Al₁₂Ru₄Ce₃ (space group P6₃/mmc, No. 194)
functional: r²SCAN
volume-normalized absorption cross section of a small nanosphere in water (400–700 nm): 13 μm²/μm³
volume-normalized absorption cross section of a small nanosphere in water (700–1350 nm): 4.5 μm²/μm³

In₃Ir₂Mg₃ (space group P6̄2m, No. 189)
functional: r²SCAN
volume-normalized absorption cross section of a small nanosphere in water (400–700 nm): 16 μm²/μm³
volume-normalized absorption cross section of a small nanosphere in water (700–1350 nm): 3.0 μm²/μm³

SrCoZn2Ga (space group P4/mmm)
functional: r²SCAN
volume-normalized absorption cross section of a small nanosphere in water (400–700 nm): 12 μm²/μm³
volume-normalized absorption cross section of a small nanosphere in water (700–1350 nm): 3.0 μm²/μm³

MgLa₂Ge₂ (space group P4/mbm, No. 127)
functional: r²SCAN
volume-normalized absorption cross section of a small nanosphere in water (400–700 nm): 12 μm²/μm³
volume-normalized absorption cross section of a small nanosphere in water (700–1350 nm): 3.6 μm²/μm³

AuLa₅S₄ (space group C2/m, No. 12)
functional: r²SCAN+rVV10
volume-normalized absorption cross section of a small nanosphere in water (400–700 nm): 31 μm²/μm³
volume-normalized absorption cross section of a small nanosphere in water (700–1350 nm): 9.6 μm²/μm³

Ga₄Mg₃Y₂ (space group Cmce, No. 64)
functional: r²SCAN
volume-normalized absorption cross section of a small nanosphere in water (400–700 nm): 13 μm²/μm³
volume-normalized absorption cross section of a small nanosphere in water (700–1350 nm): 4.0 μm²/μm³

Al₃PdIrNiZr₃ (space group P6̄, No. 174)
functional: r²SCAN
volume-normalized absorption cross section of a small nanosphere in water (400–700 nm): 13 μm²/μm³
volume-normalized absorption cross section of a small nanosphere in water (700–1350 nm): 3.9 μm²/μm³

Ag₃NiLa₄ (space group P4/mmm, No. 123)
functional: r²SCAN
volume-normalized absorption cross section of a small nanosphere in water (400–700 nm): 22 μm²/μm³
volume-normalized absorption cross section of a small nanosphere in water (700–1350 nm): 8.1 μm²/μm³

In₃Pt₂ (space group P3̄m1, No. 164)
functional: r²SCAN
volume-normalized absorption cross section of a small nanosphere in water (400–700 nm): 13 μm²/μm³
volume-normalized absorption cross section of a small nanosphere in water (700–1350 nm): 6.5 μm²/μm³

AlPtPdNi (space group Pmmm, No. 47)
functional: r²SCAN
volume-normalized absorption cross section of a small nanosphere in water (400–700 nm): 14 μm²/μm³
volume-normalized absorption cross section of a small nanosphere in water (700–1350 nm): 3.8 μm²/μm³

TbAuAl (space group Pnma)
functional: r²SCAN
volume-normalized absorption cross section of a small nanosphere in water (400–700 nm): 22 μm²/μm³
volume-normalized absorption cross section of a small nanosphere in water (700–1350 nm): 5.6 μm²/μm³

Y4InGe3 (space group Pmm2)
functional: r²SCAN
volume-normalized absorption cross section of a small nanosphere in water (400–700 nm): 13 μm²/μm³
volume-normalized absorption cross section of a small nanosphere in water (700–1350 nm): 8.2 μm²/μm³

Ga₂PtIr (space group P4/mmm, No. 123)
functional: r²SCAN
volume-normalized absorption cross section of a small nanosphere in water (400–700 nm): 17 μm²/μm³
volume-normalized absorption cross section of a small nanosphere in water (700–1350 nm): 6.0 μm²/μm³

Zn₂Ag₂Sr₃ (space group C2/m, No. 12)
functional: r²SCAN
volume-normalized absorption cross section of a small nanosphere in water (400–700 nm): 39 μm²/μm³
volume-normalized absorption cross section of a small nanosphere in water (700–1350 nm): 5.9 μm²/μm³

CrLaGe₃ (space group P6₃/mmc, No. 194)
functional: r²SCAN
volume-normalized absorption cross section of a small nanosphere in water (400–700 nm): 10 μm²/μm³
volume-normalized absorption cross section of a small nanosphere in water (700–1350 nm): 3.4 μm²/μm³

VRh2Cu (space group Pmmn)
functional: r²SCAN
volume-normalized absorption cross section of a small nanosphere in water (400–700 nm): 6.6 μm²/μm³
volume-normalized absorption cross section of a small nanosphere in water (700–1350 nm): 2.5 μm²/μm³